TaV3C2 in Imma, no. 74, (001) facet
functional: DFT-r2SCAN
γ_surf: 3.2 J/m^2

C16H16N2O3 in P-1
functional: r2SCAN+rVV10
energy above the ground-state hull: 184 meV atom⁻¹
cohesive energy per atom: 5.03 eV per atom
ρ: 1.50 g/cm^3

manganese(IV) selenite in P21/c, no. 14
functional: r2SCAN+U and HSE06
highest longitudinal-optic (LO) polar mode frequency: 824 1/cm

Cs2GeBr5F in I4mm, no. 107
functional: r2SCAN + spin-orbit coupling
spin-orbit-induced spin splitting in the valence band: 0.00 meV
spin-splitting energy ΔE (CB): 0.00 meV
conduction band spin splitting parameter αc: 0.09 eV Å